DFT results

Compound & Space group & Method & Result \\
\hline
TiWRe & Cmcm & r²SCAN & principal EFG component V$_{zz}$ at the Re site 6.92 ×10²¹ V/m²; asymmetry parameter of the electric field gradient at Re 0.53; modulus of the rhenium nuclear quadrupole coupling e²Qq/h 325 MHz; highest Re NQR frequency 92.8 MHz \\
C9H13NO10 & P-1 & r2SCAN+rVV10 & principal EFG component V$_{zz}$ at the N site 1.86 ×10²¹ V/m²; asymmetry parameter of the electric field gradient at N 0.16; modulus of the nitrogen nuclear quadrupole coupling e²Qq/h 0.921 MHz; highest N NQR frequency 0.728 MHz \\
NiPt & Cmcm & r²SCAN & principal EFG component V$_{zz}$ at the Ni site -1.22 ×10²¹ V/m²; modulus of the nickel nuclear quadrupole coupling e²Qq/h 4.77 MHz; highest Ni NQR frequency 2.50 MHz \\
Ca3In2Sn & Cmmm & r²SCAN & principal EFG component V$_{zz}$ at the In site -0.96 ×10²¹ V/m²; asymmetry parameter of the electric field gradient at In 0.73; modulus of the indium nuclear quadrupole coupling e²Qq/h 17.9 MHz; highest In NQR frequency 2.85 MHz; principal EFG component V$_{zz}$ at the Sn site 12.3 ×10²¹ V/m²; asymmetry parameter of the electric field gradient at Sn 0.10 \\
TaAgAu$_2$ & R3m & r²SCAN & principal EFG component V$_{zz}$ at the Ta site 13.7 ×10²¹ V/m²; asymmetry parameter of the electric field gradient at Ta 0.00; modulus of the tantalum nuclear quadrupole coupling e²Qq/h 1051 MHz; highest Ta NQR frequency 225 MHz \\
CaAg$_2$Al$_2$ & I4/mmm & r²SCAN & principal EFG component V$_{zz}$ at the Al site -0.50 ×10²¹ V/m²; asymmetry parameter of the electric field gradient at Al 0.00; modulus of the aluminum nuclear quadrupole coupling e²Qq/h 1.79 MHz; highest Al NQR frequency 0.536 MHz \\
CuZnAl4 & I41/amd & r²SCAN & principal EFG component V$_{zz}$ at the Cu site 0.01 ×10²¹ V/m²; principal EFG component V$_{zz}$ at the Zn site 0.18 ×10²¹ V/m²; asymmetry parameter of the electric field gradient at Zn 0.00; modulus of the zinc nuclear quadrupole coupling e²Qq/h 0.541 MHz; highest Zn NQR frequency 0.162 MHz; principal EFG component V$_{zz}$ at the Al site -0.69 ×10²¹ V/m² \\
RbCuHfTe$_2$Se & Cmcm & r2SCAN+rVV10 & principal EFG component V$_{zz}$ at the Te site -6.39 ×10²¹ V/m²; asymmetry parameter of the electric field gradient at Te 0.91; principal EFG component V$_{zz}$ at the Se site -5.24 ×10²¹ V/m²; asymmetry parameter of the electric field gradient at Se 0.45 \\
CaFeNiAs2 & I-4m2 & r²SCAN & principal EFG component V$_{zz}$ at the Ni site 0.27 ×10²¹ V/m²; asymmetry parameter of the electric field gradient at Ni 0.06; modulus of the nickel nuclear quadrupole coupling e²Qq/h 1.05 MHz; highest Ni NQR frequency 0.523 MHz; principal EFG component V$_{zz}$ at the As site 9.53 ×10²¹ V/m²; asymmetry parameter of the electric field gradient at As 0.40 \\
RhCu₂SeS₂ & C2/m & r²SCAN & principal EFG component V$_{zz}$ at the Rh site -1.69 ×10²¹ V/m²; asymmetry parameter of the electric field gradient at Rh 0.90; principal EFG component V$_{zz}$ at the Se site 4.01 ×10²¹ V/m²; asymmetry parameter of the electric field gradient at Se 0.65 \\
K$_2$LiTaSe$_4$ & Fddd & r2SCAN+rVV10 & principal EFG component V$_{zz}$ at the Se site 2.66 ×10²¹ V/m²; asymmetry parameter of the electric field gradient at Se 0.63 \\
NiZn & C2/m & r²SCAN & principal EFG component V$_{zz}$ at the Ni site 1.82 ×10²¹ V/m²; asymmetry parameter of the electric field gradient at Ni 0.15; modulus of the nickel nuclear quadrupole coupling e²Qq/h 7.13 MHz; highest Ni NQR frequency 3.58 MHz; principal EFG component V$_{zz}$ at the Zn site -3.22 ×10²¹ V/m²; asymmetry parameter of the electric field gradient at Zn 0.10 \\
AgBiSe2 & R-3m & r2SCAN+rVV10 & principal EFG component V$_{zz}$ at the Ag site -19.8 ×10²¹ V/m²; asymmetry parameter of the electric field gradient at Ag 0.00; principal EFG component V$_{zz}$ at the Bi site 2.16 ×10²¹ V/m²; asymmetry parameter of the electric field gradient at Bi 0.00; modulus of the bismuth nuclear quadrupole coupling e²Qq/h 22.0 MHz; highest Bi NQR frequency 3.67 MHz \\
Na$_6$CeO$_5$ & I4mm & r²SCAN & principal EFG component V$_{zz}$ at the Ce site 21.7 ×10²¹ V/m²; asymmetry parameter of the electric field gradient at Ce 0.00 \\
HfCuB & Cmcm & r²SCAN & principal EFG component V$_{zz}$ at the Hf site -6.96 ×10²¹ V/m²; asymmetry parameter of the electric field gradient at Hf 0.41; modulus of the hafnium nuclear quadrupole coupling e²Qq/h 567 MHz; highest Hf NQR frequency 119 MHz; principal EFG component V$_{zz}$ at the Cu site -1.38 ×10²¹ V/m²; asymmetry parameter of the electric field gradient at Cu 0.86 \\
Sr2Eu2SnF10 & I4/mmm & r²SCAN & principal EFG component V$_{zz}$ at the Sr site 0.11 ×10²¹ V/m²; asymmetry parameter of the electric field gradient at Sr 0.00; modulus of the strontium nuclear quadrupole coupling e²Qq/h 0.800 MHz; highest Sr NQR frequency 0.133 MHz; principal EFG component V$_{zz}$ at the Eu site 0.10 ×10²¹ V/m²; asymmetry parameter of the electric field gradient at Eu 0.00 \\